Calculated properties

YBiNi2O6 (R3) was studied in r2SCAN+U, where its rms displacement along one axis at 298 K (Y) equals 0.072 Å, its rms displacement along one axis at 298 K (Bi) equals 0.059 Å, its rms displacement along one axis at 298 K (Ni) equals 0.069 Å and its rms displacement along one axis at 298 K (O) equals 0.078 Å.
monoclinic InGaBi intermetallic (P2₁/m, No. 11) was studied in r2SCAN+rVV10, where its states at the Fermi level equals 0.42 per eV per atom.